First-principles data

formula; symmetry; theory; result
AgMg2WO6; P1; r2SCAN; "constant-volume heat capacity (Cv, 50 K) 28 J/(mol K); constant-volume heat capacity (Cv, 100 K) 76 J/(mol K); constant-volume heat capacity (Cv, 200 K) 152 J/(mol K); constant-volume heat capacity (Cv, 298 K) 192 J/(mol K); constant-volume heat capacity (Cv, 600 K) 232 J/(mol K); constant-volume heat capacity (Cv, 1000 K) 243 J/(mol K)"
Er2FeGa8; P4/mmm; r2SCAN; "convex hull distance ΔE_hull 10 meV atom⁻¹; N(E_F) 0.32 per eV per atom; bare linear specific-heat coefficient γ_b 8.4 mJ/(mol K²); density ρ 8.13 g/cm3; total magnetic moment without the 4f contribution 0.00 μB per formula unit"
RuTiRhSe₄; Cm; r2SCAN; "convex hull distance ΔE_hull 61 meV atom⁻¹; E_coh per atom 4.53 eV per atom; N(E_F) 0.56 per eV per atom; bare linear specific-heat coefficient γ_b 9.17 mJ/(mol K²); density ρ 7.29 g/cm3"
In₅MgSc₂; Pbam; r2SCAN; "convex hull distance ΔE_hull 0.0 meV atom⁻¹; E_coh per atom 3.15 eV per atom; N(E_F) 0.37 per eV per atom; bare linear specific-heat coefficient γ_b 6.96 mJ/(mol K²); density ρ 6.45 g/cm3"
MnCr₂Si₆; C222; r2SCAN; "convex hull distance ΔE_hull 69 meV atom⁻¹; E_coh per atom 4.43 eV per atom; N(E_F) 0.27 per eV per atom; bare linear specific-heat coefficient γ_b 5.67 mJ/(mol K²); density ρ 5.21 g/cm3"
Ni₁₇Ge₄Se₄; P4mm; r²SCAN+rVV10; "convex hull distance ΔE_hull 12 meV atom⁻¹; E_coh per atom 4.70 eV per atom; N(E_F) 0.41 per eV per atom; bare linear specific-heat coefficient γ_b 24.2 mJ/(mol K²); density ρ 8.37 g/cm3"
Sr2MgPt3Ge4; P-4m2; r2SCAN; "convex hull distance ΔE_hull 43 meV atom⁻¹; E_coh per atom 4.56 eV per atom; N(E_F) 0.44 per eV per atom; bare linear specific-heat coefficient γ_b 10.3 mJ/(mol K²); density ρ 8.83 g/cm3; formation enthalpy with spin-orbit coupling -0.765 eV per atom"
In₃CuRh₂Mg₃; P6̄2m; PBEsol+DMFT; electronic specific heat coefficient C_el/T 10.098 mJ/(mol K²)
Ni₃CoLu₂; R3̄m; PBEsol+DMFT; electronic specific heat coefficient C_el/T 28.932 mJ/(mol K²)
Cu₃LaBa₂O₆; P4/mmm; r2SCAN; "convex hull distance ΔE_hull 0.0 meV atom⁻¹; E_coh per atom 5.16 eV per atom; N(E_F) 0.14 per eV per atom; bare linear specific-heat coefficient γ_b 4.0 mJ/(mol K²); density ρ 6.37 g/cm3"
CuNi₇Co₄; P3̄m1; r²SCAN, quasi-harmonic to first order, at constant pressure, with the electrons' part, if any; C_p(300 K) from r2SCAN 290 J/(mol K)
NiCuF₆; R3̄; r²SCAN+U; "constant-volume heat capacity (Cv, 50 K) 20.0 J/(mol K); constant-volume heat capacity (Cv, 100 K) 68.8 J/(mol K); constant-volume heat capacity (Cv, 200 K) 134.4 J/(mol K); constant-volume heat capacity (Cv, 298 K) 163.2 J/(mol K); constant-volume heat capacity (Cv, 600 K) 188.8 J/(mol K); constant-volume heat capacity (Cv, 1000 K) 196.0 J/(mol K)"